Computed values

Ti$_9$Cd$_3$CN$_2$ in P$\bar{3}$m1 by optPBE-vdW (remark: doubtful: it includes the strain energy of another functional's geometry) => formation energy from the elements -0.7 eV per atom
UTeBr in Pmmn by r2SCAN+rVV10 => hole density-of-states effective mass 8.3 m0, effective density of states in the valence band at 300 K 6e+20 per cm³, valence-band separation E$_{v1}$ − E$_{v2}$ within the VBM spin channel 0.00 eV
PbMnPa2O8 in Cmmm by DFT-r2SCAN => maximum sphere-projected spin moment 3.25 Bohr magnetons
Y$_3$AlO$_6$ in Cmc2$_1$ by DFT-HSE06 => high-frequency dielectric constant ε$_∞$ 3.52, refractive index 1.88, birefringence 0.020, reflectivity below the band gap 0.093, clamped-ion polarisability 14.2 Å³ per formula unit